3C-Ag | BLYP | unit cell volume (4 atoms) 77.53 Å³ | volume per atom 19.38 Å³
rhombohedral CrF6Rb (R-3) | r2SCAN | volume of the unit cell (hexagonal axes, 24 atoms) 358.6 Å³ | volume per atom 14.94 Å³
tetragonal Hf3InZn2 (P4/mmm) | HSE06 | unit cell volume (6 atoms) 115.4 Å³ | volume per atom 19.24 Å³
tetragonal Co2Y3Zn (P4/mmm) | PBEsol | volume of the conventional unit cell 114.8 Å³ | number of formula units Z 1 | volume per atom 19.14 Å³
CNb2S MAX phase (P63/mmc) | PBEsol | cell volume (Z = 2) 106.6 Å³
tetragonal GaNaTe2 (P-4m2) | r2SCAN | unit cell volume 136.8 Å³ | number of atoms in the cell 4 | volume per atom 34.19 Å³
rhombohedral Ga24In8IrP31 (R3m) | r2SCANh | volume of the unit cell (hexagonal axes) 4124 Å³ | number of formula units Z 3
tetragonal Al5IrTi (P4/mmm) | LDA | volume of the conventional unit cell (Z = 1) 109.8 Å³
NiRu11O48 (P1) | r2SCAN+rVV10 | conventional cell volume 855.6 Å³ | number of formula units Z 1 | volume per atom 14.26 Å³
orthorhombic BaGe2NiZn (F222) | GAM | conventional cell volume 427.9 Å³ | number of formula units Z 4 | volume per atom 21.39 Å³
CO2 (Pbcn) | r2SCAN+D4 | unit-cell volume 171.9 Å³ | number of formula units Z 4 | volume per atom 14.33 Å³
trigonal HfO6Sc2Sr (P-3m1) | vdW-DF-cx | unit cell volume (Z = 1) 135.3 Å³
ScOCl (Pmmn) | r2SCAN | cell volume 115.2 Å³ | number of formula units Z 2
hexagonal-diamond Ge | r2SCAN | volume of the unit cell 91.48 Å³ | number of atoms in the cell 4
Hf2Ni2AlSb (I-42d) | PBEsol | cell volume (24 atoms) 421.8 Å³
tetragonal P3Si2Sn (P4/m) | r2SCAN | cell volume V (Z = 4) 726.7 Å³ | volume per atom 30.28 Å³